Simulation summary

KBi₃ (Pm3̄m) by isotropic Eliashberg theory in PBEsol, with spin-orbit coupling => superconducting critical temperature Tc (isotropic Migdal–Eliashberg, SOC included) 8.9 K